Crystal & Symmetry & System & Functional & Result \\
\hline
CsAuTe & P6$_{3}$/mmc & - & r2SCAN+rVV10 & density 7.09 g/cm³; energy above competing phases 25 meV/atom; cohesive energy 3.13 eV/atom \\
PbGeTe$_{2}$ & R3m & temperature: 300, doping: 19 & r2SCAN meta-GGA & conductivity mass with 10¹⁹ electrons per cm³ at 300 K 0.27 mₑ; complexity factor with 10¹⁹ electrons per cm³ at 300 K 7.1; peak power factor with electrons at 300 K for 10 fs along the best axis 51.1 μW/(cm K²); conductivity mass with 10¹⁹ holes per cm³ at 300 K 0.30 mₑ; complexity factor with 10¹⁹ holes per cm³ at 300 K 12.7; peak power factor with holes at 300 K for 10 fs along the best axis 34.7 μW/(cm K²) \\
KTlPb$_{2}$S$_{3}$ & P2$_{1}$/m & - & r2SCAN+rVV10 & density 6.18 g/cm³; cohesive energy 3.40 eV/atom \\
cubic perovskite BaNbO$_{3}$ & - & - & HSE06 hybrid DFT & density 6.80 g/cm³ \\
KMo$_{2}$F$_{7}$ & Fm$\bar{3}$m & - & HSE06 hybrid DFT & calculated band gap 3.16 eV \\
half-Heusler ZrPdSn & - & - & B3PW91 & calculated smallest direct gap 1.867 eV \\
kawazulite (Bi$_{2}$SeTe$_{2}$) & - & 2D form, 3L & PBE+D3(BJ) & cleavage energy 0.44 J/m² \\
copper silver selenide & P2$_{1}$2$_{1}$2$_{1}$ & - & HSE06 hybrid DFT & calculated band gap 0.20 eV \\
TiVMo$_{2}$N$_{4}$ & P$\bar{6}$m2 & 1/1 superlattice & PET-OMat-S (machine-learned potential) & formation energy -0.97 eV per atom \\
Li4PdF2 & P3m1 & - & r2SCAN meta-GGA & volume 11.2 Å³ per atom \\
MgFe$_{2}$Co$_{2}$Si$_{3}$ & P$\bar{4}$m2 & - & r2SCAN meta-GGA & formation energy -0.23 eV per atom \\
NbW$_{2}$ & P$\bar{3}$m1 & - & GGA-PBE & density of states within about 0.2 eV of the Fermi level 0.447 states/eV per atom; mean Fermi velocity 7.785 10⁵ m/s \\